formula	space group	case	theory	DOS near EF (about ±0.4 eV) [states/eV per atom]
Pd-In compound Pd3In7	Im-3m	-	r²SCAN+rVV10	0.211
scandium nickel silicide (ScNi6Si6)	P-31m	Cu_Ni defect, 1/18 substitution	LDA	0.497